Calculated properties

Crystal  Symmetry  Functional  Remark  Result
In₂GeS  I-42d  r2SCAN + spin-orbit coupling  The undoped crystal's own electrons and holes change the coefficient by 10 μV/K or more up to 10¹⁹ per cm³ at 600 K and up to 10²⁰ at 900 K, and the second set's often at heavier doping and lower temperature too. Those values, of which some even have their sign reversed, hang on the gap, and on giving electrons and holes the same relaxation time. r2SCAN usually makes a gap too narrow. HSE06 gives these bands a gap of 0.70 eV  Seebeck tensor component Saa at 300 K without doping -528 μV K⁻¹; Seebeck tensor component Saa at 600 K without doping -233 μV K⁻¹; Seebeck tensor component Saa at 900 K without doping -154 μV K⁻¹; thermopower S (undoped, c direction, 300 K) -533 μV K⁻¹; thermopower S (undoped, c direction, 600 K) -230 μV K⁻¹; thermopower S (undoped, c direction, 900 K) -148 μV K⁻¹
CdZnSi₂As₄  I-4  r2SCAN + spin-orbit coupling  -  Seebeck coefficient S of the undoped material at 900 K -356 μV K⁻¹
Ca₂Ag₃AsO₆  C2/m  r2SCAN + spin-orbit coupling  -  Seebeck coefficient S of the undoped material at 900 K -468 μV K⁻¹
Cu₂ZnSiTe₃S  Cm  r2SCAN + spin-orbit coupling  The undoped crystal's own electrons and holes change the coefficient by 10 μV/K or more up to 10¹⁸ per cm³ at 600 K and up to 10¹⁹ at 900 K, and the second set's often at heavier doping and lower temperature too. Those values, of which some even have their sign reversed, hang on the gap, and on giving electrons and holes the same relaxation time. r2SCAN usually makes a gap too narrow. HSE06 gives these bands a gap of 1.02 eV  Seebeck coefficient S of the undoped material at 300 K -142 μV K⁻¹; Seebeck coefficient S of the undoped material at 600 K -124 μV K⁻¹; Seebeck coefficient S of the undoped material at 900 K -108 μV K⁻¹
Ca₄BiAsO  I4mm  r2SCAN + spin-orbit coupling  -  Seebeck coefficient S of the undoped material at 600 K -60 μV K⁻¹; Seebeck coefficient S of the undoped material at 900 K -49 μV K⁻¹
Cd₂SeS  P-4m2  HSE06 + spin-orbit coupling  -  Seebeck tensor component Saa at 900 K without doping -652 μV K⁻¹; thermopower S (undoped, c direction, 900 K) -690 μV K⁻¹
CdZnTeSe  I2₁2₁2₁  HSE06 + spin-orbit coupling  -  Seebeck tensor component Saa at 900 K without doping -510 μV K⁻¹; undoped b-axis Seebeck coefficient at 900 K -510 μV K⁻¹; thermopower S (undoped, c direction, 900 K) -562 μV K⁻¹
ZnSnAsP  Cc  r2SCAN + spin-orbit coupling  The undoped crystal's own electrons and holes change the coefficient by 10 μV/K or more up to 10¹⁸ per cm³ at 900 K, and the second set's often at heavier doping and lower temperature too. Those values hang on the gap, and on giving electrons and holes the same relaxation time. r2SCAN usually makes a gap too narrow. HSE06 gives these bands a gap of 1.14 eV  intrinsic S(600 K) along the σ_max axis -325 μV K⁻¹; intrinsic S(900 K) along the σ_max axis -210 μV K⁻¹; undoped Seebeck coefficient along the second-best conducting direction at 600 K -438 μV K⁻¹; undoped Seebeck coefficient along the second-best conducting direction at 900 K -280 μV K⁻¹; undoped Seebeck coefficient along the third-best conducting direction at 600 K -484 μV K⁻¹; undoped Seebeck coefficient along the third-best conducting direction at 900 K -309 μV K⁻¹
arsenopyrite-type RhSb₂  -  r2SCAN + spin-orbit coupling  The undoped crystal's own electrons and holes change the coefficient by 10 μV/K or more up to 10¹⁹ per cm³ at 300 K, up to 10²⁰ at 600 K and up to 10²⁰ at 900 K, and the second set's often at heavier doping and lower temperature too. Those values, of which some even have their sign reversed, hang on the gap, and on giving electrons and holes the same relaxation time. HSE06 gives these bands a gap of 0.14 eV  intrinsic S(300 K) along the σ_max axis -2 μV K⁻¹; intrinsic S(600 K) along the σ_max axis -10 μV K⁻¹; intrinsic S(900 K) along the σ_max axis -37 μV K⁻¹; undoped Seebeck coefficient along the second-best conducting direction at 300 K 62 μV K⁻¹; undoped Seebeck coefficient along the second-best conducting direction at 600 K -59 μV K⁻¹; undoped Seebeck coefficient along the second-best conducting direction at 900 K -19 μV K⁻¹
CdInPSe  R3m  HSE06 + spin-orbit coupling  -  Seebeck tensor component Saa at 900 K without doping -496 μV K⁻¹; thermopower S (undoped, c direction, 900 K) -535 μV K⁻¹
palladium oxide (PdO₂)  Pnnm  r2SCAN + spin-orbit coupling  The undoped crystal's own electrons and holes change the coefficient by 10 μV/K or more up to 10²⁰ per cm³ at 600 K and up to 10²¹ at 900 K, and the second set's often at heavier doping and lower temperature too. Those values, of which some even have their sign reversed, hang on the gap, and on giving electrons and holes the same relaxation time. r2SCAN usually makes a gap too narrow. HSE06 gives these bands a gap of 1.41 eV  Seebeck coefficient S of the undoped material at 300 K 107 μV K⁻¹; Seebeck coefficient S of the undoped material at 600 K -40 μV K⁻¹; Seebeck coefficient S of the undoped material at 900 K -81 μV K⁻¹
indium telluride (InTe)  R-3m  r2SCAN + spin-orbit coupling  The undoped crystal's own electrons and holes change the coefficient by 10 μV/K or more up to 10¹⁸ per cm³ at 600 K and up to 10¹⁹ at 900 K, and the second set's often at heavier doping and lower temperature too. Those values hang on the gap, and on giving electrons and holes the same relaxation time. r2SCAN usually makes a gap too narrow. HSE06 gives these bands a gap of 0.84 eV  Seebeck coefficient S of the undoped material at 300 K 59 μV K⁻¹; Seebeck coefficient S of the undoped material at 900 K -63 μV K⁻¹
magnesium cadmium zinc telluride (MgCd₂ZnTe₄)  I-4  r2SCAN + spin-orbit coupling  -  Seebeck coefficient S of the undoped material at 900 K -539 μV K⁻¹
Cu6SnWS8  F-43m  HSE06 + spin-orbit coupling  -  Seebeck coefficient S of the undoped material at 900 K -181 μV K⁻¹
Ba3Ir(CN)3  P63/m  r2SCAN + spin-orbit coupling  The undoped crystal's own electrons and holes change the coefficient by 10 μV/K or more up to 10¹⁸ per cm³ at 600 K and up to 10¹⁹ at 900 K, and the second set's often at heavier doping and lower temperature too. Those values, of which some even have their sign reversed, hang on the gap, and on giving electrons and holes the same relaxation time. r2SCAN usually makes a gap too narrow. HSE06 gives these bands a gap of 1.15 eV  Seebeck coefficient S of the undoped material at 600 K -276 μV K⁻¹; Seebeck coefficient S of the undoped material at 900 K -209 μV K⁻¹
lithium barium silicide (LiBa₂Si₃)  Fddd  r2SCAN + spin-orbit coupling  The undoped crystal's own electrons and holes change the coefficient by 10 μV/K or more up to 10¹⁹ per cm³ at 300 K, up to 10²⁰ at 600 K and up to 10²¹ at 900 K, and the second set's often at heavier doping and lower temperature too. Those values, of which some even have their sign reversed, hang on the gap, and on giving electrons and holes the same relaxation time. r2SCAN usually makes a gap too narrow. HSE06 gives these bands a gap of 0.34 eV  Seebeck coefficient S of the undoped material at 300 K -252 μV K⁻¹; Seebeck coefficient S of the undoped material at 600 K -108 μV K⁻¹; Seebeck coefficient S of the undoped material at 900 K -70 μV K⁻¹
yttrium phosphide (YP₇)  P2₁/c  r2SCAN + spin-orbit coupling  The undoped crystal's own electrons and holes change the coefficient by 10 μV/K or more up to 10¹⁸ per cm³ at 600 K and up to 10¹⁹ at 900 K, and the second set's often at heavier doping and lower temperature too. Those values, of which some even have their sign reversed, hang on the gap, and on giving electrons and holes the same relaxation time. r2SCAN usually makes a gap too narrow. HSE06 gives these bands a gap of 1.14 eV  intrinsic S(600 K) along the σ_max axis -339 μV K⁻¹; intrinsic S(900 K) along the σ_max axis -297 μV K⁻¹; undoped Seebeck coefficient along the second-best conducting direction at 600 K 434 μV K⁻¹; undoped Seebeck coefficient along the second-best conducting direction at 900 K 248 μV K⁻¹; undoped Seebeck coefficient along the third-best conducting direction at 600 K 10 μV K⁻¹; undoped Seebeck coefficient along the third-best conducting direction at 900 K -7 μV K⁻¹
barium iridium sulfide (BaIr₄S₈)  C2/m  r2SCAN + spin-orbit coupling  The undoped crystal's own electrons and holes change the coefficient by 10 μV/K or more up to 10¹⁹ per cm³ at 900 K, and the second set's often at heavier doping and lower temperature too. Those values hang on the gap, and on giving electrons and holes the same relaxation time. r2SCAN usually makes a gap too narrow. HSE06 gives these bands a gap of 1.61 eV  intrinsic S(600 K) along the σ_max axis -36 μV K⁻¹; intrinsic S(900 K) along the σ_max axis 22 μV K⁻¹; undoped Seebeck coefficient along the second-best conducting direction at 600 K -217 μV K⁻¹; undoped Seebeck coefficient along the third-best conducting direction at 600 K -484 μV K⁻¹; undoped Seebeck coefficient along the third-best conducting direction at 900 K -351 μV K⁻¹
yttrium cadmium germanide (Y₂CdGe₂)  P4/mbm  r2SCAN + spin-orbit coupling  The undoped crystal's own electrons and holes change the coefficient by 10 μV/K or more up to 10²¹ per cm³ at 300 K, up to 10²¹ at 600 K and up to 10²¹ at 900 K, and the second set's often at heavier doping and lower temperature too. Those values, of which some even have their sign reversed, hang on the overlap, and on giving electrons and holes the same relaxation time. r2SCAN can close a real gap. HSE06 gives these bands no gap  Seebeck coefficient S of the undoped material at 300 K -1 μV K⁻¹; Seebeck coefficient S of the undoped material at 600 K 1 μV K⁻¹; Seebeck coefficient S of the undoped material at 900 K 6 μV K⁻¹
CuAl3P2Se2  P-4m2  r2SCAN + spin-orbit coupling  The undoped crystal's own electrons and holes change the coefficient by 10 μV/K or more up to 10¹⁸ per cm³ at 900 K, and the second set's often at heavier doping and lower temperature too. Those values hang on the gap, and on giving electrons and holes the same relaxation time. r2SCAN usually makes a gap too narrow. HSE06 gives these bands a gap of 1.87 eV  Seebeck tensor component Saa at 600 K without doping -555 μV K⁻¹; Seebeck tensor component Saa at 900 K without doping -380 μV K⁻¹; thermopower S (undoped, c direction, 600 K) -760 μV K⁻¹; thermopower S (undoped, c direction, 900 K) -672 μV K⁻¹
scandium silver germanide (ScAgGe)  P-62m  HSE06 + spin-orbit coupling  -  Seebeck coefficient S of the undoped material at 300 K -22 μV K⁻¹; Seebeck coefficient S of the undoped material at 600 K -9 μV K⁻¹; Seebeck coefficient S of the undoped material at 900 K 7 μV K⁻¹
BaTeS₂  Imm2  HSE06 + spin-orbit coupling  -  Seebeck tensor component Saa at 900 K without doping 538 μV K⁻¹; undoped b-axis Seebeck coefficient at 900 K 223 μV K⁻¹; thermopower S (undoped, c direction, 900 K) -522 μV K⁻¹
tungsten oxide (WO₃)  Pnma  r2SCAN + spin-orbit coupling  The undoped crystal's own electrons and holes change the coefficient by 10 μV/K or more up to 10¹⁹ per cm³ at 900 K, and the second set's often at heavier doping and lower temperature too. Those values hang on the gap, and on giving electrons and holes the same relaxation time. r2SCAN usually makes a gap too narrow. HSE06 gives these bands a gap of 1.95 eV  Seebeck coefficient S of the undoped material at 900 K -613 μV K⁻¹
pirquitasite (Ag₂ZnSnS₄)  I-4  r2SCAN + spin-orbit coupling  The undoped crystal's own electrons and holes change the coefficient by 10 μV/K or more up to 10¹⁸ per cm³ at 900 K, and the second set's often at heavier doping and lower temperature too. Those values hang on the gap, and on giving electrons and holes the same relaxation time. r2SCAN usually makes a gap too narrow. HSE06 gives these bands a gap of 1.63 eV  Seebeck coefficient S of the undoped material at 600 K -568 μV K⁻¹; Seebeck coefficient S of the undoped material at 900 K -392 μV K⁻¹